Crystal & Space group & Functional & Result \\
\hline
CdZn3S2Se2 & R3m & MS0 & unit-cell volume (hexagonal axes, 24 atoms) 543.5 Å³ \\
tetragonal AlLiSe2 & I-42d & HSE & unit-cell volume 373.1 Å³; number of atoms in the cell 16; volume per atom 23.32 Å³ \\
Li2Co(PO4)F & Pnma & r2SCAN+U & cell volume V 720.7 Å³; number of atoms in the cell 72 \\
chalcopyrite ZnSnP2 & I-42d & r2SCAN, at 300 K with vibrations & unit cell volume 364.3 Å³; number of atoms in the cell 16; volume per atom 22.77 Å³ \\
triclinic C8H6N2O2Te4 & P-1 & HSE06+D3(BJ) & volume of the unit cell (Z = 1) 306.5 Å³; volume per atom 13.93 Å³ \\
rhombohedral ZnPbS2 & R-3m & GGA-PBEsol & unit cell volume (hexagonal axes) 244.2 Å³; number of atoms in the cell 12 \\
rhombohedral Mo3CrNb2 & R-3m & LDA & unit cell volume (hexagonal axes) 282.5 Å³; number of formula units Z 3 \\
AcCoPb2 & Cmcm & GGA-PBEsol & unit cell volume 411.8 Å³; number of atoms in the cell 16 \\